1. ruthenium tetraboride (Pmmn): r2SCAN unit cell volume (Z = 2) 80.70 Å³, volume per atom 8.070 Å³
2. Cd3TeSe2 (Fdd2): r²SCAN+rVV10 unit cell volume (Z = 16) 2910 Å³, volume per atom 30.31 Å³
3. GeSiO4 (Cmmm): PBEsol+U unit cell volume (12 atoms) 103.4 Å³
4. Ca<sub>2</sub>Pd<sub>3</sub>O<sub>8</sub> (C2/m): r²SCAN+U unit cell volume (Z = 2) 331.0 Å³